First-principles data

1. Ba6BiTe2At3 [C2/m, #12]: r2SCAN+rVV10 unit-cell volume 1076 Å³, number of formula units Z 2
2. CdAlAsSe [R3m, #160]: DFT (r2SCAN) unit-cell volume (hexagonal axes, 12 atoms) 304.8 Å³
3. LaNiRuGe2 [I-4m2, #119]: DFT (r2SCAN) unit-cell volume (Z = 2) 181.0 Å³
4. LiGe3P3 [Pmc21, #26]: DFT (PBE) unit-cell volume 295.0 Å³, number of atoms in the cell 14, volume per atom 21.07 Å³
5. In2AlP3 [I-4m2]: PET-OMat-S (machine-learned potential) unit-cell volume 292.5 Å³, number of formula units Z 2, volume per atom 24.37 Å³
6. rock-salt ZnS [Fm-3m]: r2SCAN-L unit-cell volume (8 atoms) 130.9 Å³
7. B2 NbRu: BEEF-vdW unit-cell volume (2 atoms) 32.15 Å³
8. Sn2C5Si [R3m, #160]: DFT (r2SCAN) unit-cell volume (hexagonal axes, Z = 3) 298.1 Å³
9. Ba2SrMg [F-43m, #216]: HISS+SOC unit-cell volume 783.8 Å³, number of atoms in the cell 16, volume per atom 48.99 Å³
10. fcc Ar [Fm-3m]: HSE06+D3 unit-cell volume (4 atoms) 170.1 Å³
11. Rb2CuBr3Cl [Immm, #71]: r2SCAN+rVV10 unit-cell volume (Z = 2) 417.6 Å³
12. SmPd2P2 [I4/mmm, #139]: DFT (r2SCAN) unit-cell volume 168.2 Å³, number of formula units Z 2
13. scheelite-type hafnium germanate: SevenNet-0 (machine-learned potential) unit-cell volume (Z = 4) 252.8 Å³
14. BaMnTaO5 [C2/m, #12]: r2SCAN+U unit-cell volume 410.2 Å³, number of atoms in the cell 32
15. lacunar spinel GaMo4S8 [F-43m, #216]: PBE0 unit-cell volume 923.5 Å³, number of atoms in the cell 52, volume per atom 17.76 Å³
16. ordered ZnS0.25Se0.75 [Cm, #8]: DFT (r2SCAN) unit-cell volume 350.5 Å³, number of atoms in the cell 16, volume per atom 21.90 Å³
17. CO2 [Pnma]: r2SCAN+D3(BJ) unit-cell volume (12 atoms) 163.3 Å³
18. RbRuSe2 [C2/c, #15]: DFT (r2SCAN) unit-cell volume (Z = 4) 472.8 Å³
19. RbO4Cl [Cmcm]: MACE-MPA-0 (machine-learned potential) unit-cell volume (Z = 4) 493.7 Å³
20. ScPt2Ag [I4/mmm, #139]: vdW-DF3-opt1 unit-cell volume 130.1 Å³, number of atoms in the cell 8
21. Co3Ni [P63/mmc]: AM05 unit-cell volume (Z = 2) 82.25 Å³
22. AsTe [Fm-3m, #225]: DFT (r2SCAN) unit-cell volume 205.7 Å³, number of atoms in the cell 8
23. Y2NiGe [Amm2, #38]: DFT (PBEsol) unit-cell volume (Z = 2) 167.6 Å³
24. Ge7Se [Cmcm, #63]: hybrid DFT (HSE06) unit-cell volume 768.0 Å³, number of atoms in the cell 32